DFT results

HSE06 gives MgBe2Zn2Se5 (R3m) a computed direct band gap of 3.105 eV. r2SCAN+rVV10 with HSE06 band edges predicts that P6₃/mmc BN(0001) on P6₃/mmc Zr₂N₂S(0001) has a VBO (film − the substrate) of -0.44 eV and a CBO (film − the substrate) of 3.64 eV. r2SCAN predicts that the (102) surface of La3Ti2O7 (I4/mmm) (ending in TiO2 over La) has a surface relaxation Δz of the outer Ti atoms (relative to the slab center, outward positive) of -0.48 Å and a surface relaxation Δz of the outer O atoms (relative to the slab center, outward positive) of -0.40 Å. r2SCAN predicts that the (011) facet of molybdenum cobalt boride (Mo₂CoB₂) (Immm) (MoB-terminated, with Co beneath) has a surface relaxation Δz of the outer B atoms (relative to the slab center, outward positive) of -0.16 Å and a surface relaxation Δz of the outer Mo atoms (relative to the slab center, outward positive) of -0.15 Å. r2SCAN predicts that the palmierite-type Sr₃V₂O₈(011̄5) surface (O-terminated, with 2 O beneath) has a surface relaxation Δz of the outer O atoms (relative to the slab center, outward positive) of 0.04 Å. r2SCAN predicts that copper manganese sulfide (CuMnS₂) (Pmma) has a mean interband ε″ (800–2500 nm) of 14. r2SCAN gives La₄Ru₂Rh intermetallic (Fdd2) a La 5d contribution to N(E_F) in states per eV per La atom of 0.68, a La 4f contribution to N(E_F) in states per eV per La atom of 0.059, a Ru 4d contribution to N(E_F) in states per eV per Ru atom of 0.41 and a Rh 4d contribution to N(E_F) in states per eV per Rh atom of 0.23. r2SCAN+rVV10 predicts that Rb₆OBr₄ (R3̄c) (at 300 K) has a phonon frequency at which cumulative κ_lat reaches 50% of the total of 24 cm⁻¹ and a phonon frequency at which cumulative κ_lat reaches 90% of the total of 78 cm⁻¹. r2SCAN predicts that MgIr2In4 (R-3m) has a Re ε_r at 633 nm wavelength of -8.4 and an absorptive part ε_2 of the complex permittivity for 633 nm light of 17. r2SCAN gives OsIr₃ intermetallic (P6₃/mmc) a volume per atom of 14.2 Å³ per atom. r2SCAN gives the (101) facet of Y₅MgCu₄ intermetallic (P4/mmm) (Cu-terminated, with Y and Cu beneath) a work function φ of 3.58 eV. r2SCAN+D3(BJ) gives an atomically thin sheet of In₈Te₂Se₃S₃ (Cm) (1 layer) a cleavage energy E_cl of 0.26 J m-2. r2SCAN gives CaMg₂Ag₂ intermetallic (I4/mmm) an avg. Bader vol. (Ca) of 16.1 Å3, an avg. Bader vol. (Mg) of 9.0 Å3 and an avg. Bader vol. (Ag) of 41.1 Å3. r2SCAN+rVV10 gives YSc2Te (Cmcm) a net magnetization of 0.11 T and a spin polarisation P(E_F) of 6 %. r2SCAN predicts that GdMoN3 (C2/c) (at 300 K) has a phonon frequency below which 50% of the heat is carried for a grain size of 100 nm of 63 cm⁻¹ and a phonon frequency below which 90% of the heat is carried for a grain size of 100 nm of 210 cm⁻¹. r2SCAN gives Dy₃Ru₄Al₁₂ intermetallic (P6₃/mmc) a net magnetic moment excluding 4f moments of 0.73 μB per formula unit, a magnetisation excluding the 4f contribution of 0.027 T and a percent spin polarization at the Fermi level excluding 4f moments of 3.